Computed values

* NbC (P-6m2): PET-OMat-S (machine-learned potential) (remark: without LO-TO splitting) maximum zone-center phonon frequency (no LO-TO splitting) 450 cm⁻¹ [experiment: NbC (Fm-3m): zone-centre TO phonon = 17 THz (zone-centre optical mode, TO and LO not distinguished)]
* AlCHf3 (No. 63): r2SCAN+SOC mean density of states in a window of roughly ±0.4 eV centred on E_F 0.502 states/eV per atom
* marcasite-type nickel diselenide (No. 58): r²SCAN m_h* (∥ b) 0.40 mₑ, hole effective mass along [100] 0.54 mₑ, c-axis hole effective mass 1.4 mₑ
* CaNbO3 (Pnma): r2SCAN+rVV10 density 4.95 g/cm^3, decomposition energy (negative if stable) 57 meV per atom, atomization energy per atom 6.62 eV per atom, electronic DOS g(E_F) 0.33 per eV per atom
* P63/mcm Sc5Si3(0001) on R-3c Al2O3(0001): r2SCAN+rVV10 (remark: this method failed a lab check: work of separation) work of separation 2.86 J m⁻²
* InTi6Zn (No. 200): r²SCAN 5p-projected electron count per In site in the occupied bands 2.9, DOS-weighted average of E − E_F over occupied In 5p states -2.58 eV
* Rb3SmTe6Tm2 (No. 12): HSE06 (remark: 4f levels left out) calculated VBM–CBM gap 1.95 eV
* Mo3NbSe6Te2 (No. 156): rev-vdW-DF2 V/N 22.0 Å³ per atom
* O4Ti3 (No. 42): r2SCAN+U first-neighbor distance r(Ti–O) 2.06 Å
* TiS3 (P21/m), interstitial H: HSE06 ε(1+/0) − E_v 1.00 eV, E_c − ε(1+/0) 0.09 eV
* Ag16S16Sn7Te8W (No. 42), (101) surface plane: r2SCAN+rVV10 (remark: may be polar) surface energy σ 0.42 J m⁻²
* Cl6CrMgRb (No. 149): PBEsol+DMFT largest paramagnetic-state d-shell local moment at long times 3.059 μ_B, largest equal-time local magnetic moment of any d shell 3.213 μ_B
* In2NZr2 (No. 166): PBEsol lowest optical phonon frequency at Γ (imaginary shown as negative) 53.04 cm⁻¹
* As3Ge3La10 (No. 189), point defect Si_Ge, 1 out of 6: SOGGA mean density of states in a window of roughly ±0.4 eV centred on E_F 1.021 states/eV per atom
* ZrCu7Al5 (Imm2): anisotropic Eliashberg theory in r2SCAN r2SCAN superconducting critical temperature from the anisotropic Eliashberg equations with any spin–orbit coupling (SOC) correction applied 0.0 K
* I4/mmm TaNi2(110) on R-3m Bi2Te3(0001): r2SCAN+rVV10 shortest distance across the interface 2.59 Å